Simulation summary

Cd2SnSiAs4 (I-4) by r2SCAN+rVV10 → dNN(Si–As) 2.36 Å, dNN(Sn–As) 2.61 Å, dNN(Cd–As) 2.63 Å
PbNiPuO6 (P-31c) by r2SCAN+U → dNN(Pu–O) 2.01 Å, dNN(Ni–O) 2.05 Å, dNN(Pb–O) 2.32 Å
C15H12N2O2 (P21) by r2SCAN+rVV10 → dNN(C–H) 1.08 Å, dNN(C–O) 1.22 Å, dNN(C–N) 1.33 Å, C–C nearest-neighbor distance 1.37 Å, N–N nearest-neighbor distance 1.37 Å
Ce4CNH2 (P2/m) by r2SCAN meta-GGA → dNN(Ce–N) 2.51 Å, dNN(Ce–C) 2.53 Å, dNN(Ce–H) 2.64 Å
cubic perovskite caesium lead bromide by r2SCAN+rVV10 → dNN(Pb–Br) 2.94 Å, dNN(Cs–Br) 4.16 Å
HfZrTiPd4As4 (Pm) by r2SCAN meta-GGA → dNN(Pd–As) 2.44 Å, dNN(Hf–As) 2.64 Å, dNN(Ti–As) 2.67 Å, dNN(Zr–As) 2.73 Å
CsSrTaSe4 (P21/m) by r2SCAN+rVV10 → dNN(Ta–Se) 2.38 Å, dNN(Sr–Se) 3.15 Å, dNN(Cs–Se) 3.57 Å
C13H11N3O7 (P21) by r2SCAN+rVV10 → dNN(H–O) 1.01 Å, dNN(H–N) 1.03 Å, dNN(C–H) 1.08 Å, dNN(O–N) 1.22 Å, dNN(C–O) 1.25 Å, C–C nearest-neighbor distance 1.38 Å
Sr2Mg16Ag (R3m) by r2SCAN meta-GGA → dNN(Mg–Ag) 2.89 Å, Mg–Mg nearest-neighbor distance 2.97 Å, dNN(Sr–Ag) 3.55 Å, dNN(Sr–Mg) 3.69 Å
Sr3Zn4Sn2 (C2/m) by r2SCAN meta-GGA → Zn–Zn nearest-neighbor distance 2.53 Å, dNN(Zn–Sn) 2.72 Å, dNN(Sr–Zn) 3.40 Å
Cu2MnI4 (P-42m) by r2SCAN+U+rVV10 → dNN(Cu–I) 2.60 Å, dNN(Mn–I) 2.72 Å
K3CdF6 (P21/c) by r2SCAN meta-GGA → dNN(Cd–F) 2.12 Å, dNN(K–F) 2.54 Å
MnGa12 (Im-3m) by r2SCAN meta-GGA → Ga–Ga nearest-neighbor distance 2.69 Å, dNN(Mn–Ga) 2.77 Å
perovskite NdRhO3 (Pnma) by r2SCAN meta-GGA → dNN(Rh–O) 2.04 Å, dNN(Nd–O) 2.32 Å
Na4AgAt5 (R-3m) by r2SCAN+rVV10 → dNN(Ag–At) 3.15 Å, dNN(Na–At) 3.27 Å
Co3PtTe8 (C2/m) by r2SCAN+rVV10 → dNN(Co–Te) 2.54 Å, dNN(Pt–Te) 2.66 Å
Cu2Ti3W(PO4)6 (P1) by r2SCAN+U → dNN(P–O) 1.51 Å, dNN(Ti–O) 1.89 Å, dNN(Cu–O) 1.90 Å, dNN(W–O) 1.98 Å
BaNd2PtO5 (P4/mbm) by r2SCAN meta-GGA → dNN(Pt–O) 2.01 Å, dNN(Nd–O) 2.32 Å, dNN(Ba–O) 2.97 Å
CaAg2P4O12 (P4/nbm) by r2SCAN meta-GGA → dNN(P–O) 1.49 Å, dNN(Ag–O) 2.39 Å, dNN(Ca–O) 2.48 Å
InCrTe4 (C2/m) by r2SCAN+rVV10 → dNN(Cr–Te) 2.75 Å, dNN(In–Te) 2.94 Å
NbNiRuZn (I-4m2) by r2SCAN meta-GGA → dNN(Nb–Ni) 2.64 Å, dNN(Nb–Ru) 2.64 Å, dNN(Ni–Zn) 2.64 Å
Na2CaHfH8 (I-4) by r2SCAN meta-GGA → dNN(Hf–H) 1.96 Å, dNN(Na–H) 2.14 Å, dNN(Ca–H) 2.28 Å
Sr2IrPd3Ge4 (P-4m2) by r2SCAN meta-GGA → dNN(Ir–Ge) 2.51 Å, dNN(Pd–Ge) 2.51 Å, dNN(Sr–Pd) 3.27 Å
Hf2TiNi2 (Immm) by r2SCAN meta-GGA → dNN(Ti–Ni) 2.36 Å, dNN(Hf–Ni) 2.69 Å
ScPtP (P-62m) by r2SCAN meta-GGA → dNN(Pt–P) 2.42 Å, dNN(Sc–P) 2.65 Å
Au2InGe (R-3m) by r2SCAN meta-GGA → dNN(Au–Ge) 2.68 Å, dNN(Au–In) 2.85 Å
Mg(NH3)(H5BN)2 (P21/c) by r2SCAN+rVV10 → dNN(N–H) 1.02 Å, dNN(H–B) 1.22 Å, dNN(H–Mg) 1.99 Å
AgBe2Cl6 (C2/c) by r2SCAN meta-GGA → dNN(Be–Cl) 1.99 Å, dNN(Ag–Cl) 2.52 Å
Mg2RhZn6 (P42/mnm) by r2SCAN meta-GGA → dNN(Mg–Rh) 2.69 Å, dNN(Mg–Zn) 2.71 Å, Zn–Zn nearest-neighbor distance 2.72 Å
CsRbY2S4 (P-6m2) by r2SCAN+rVV10 → dNN(Y–S) 2.76 Å, dNN(Rb–S) 3.30 Å, dNN(Cs–S) 3.45 Å
Y2Ir3Al (R-3m) by r2SCAN meta-GGA → dNN(Ir–Al) 2.56 Å, dNN(Y–Ir) 2.94 Å
Ag5ZnAl2 (Pbam) by r2SCAN meta-GGA → dNN(Ag–Zn) 2.66 Å, dNN(Ag–Al) 2.74 Å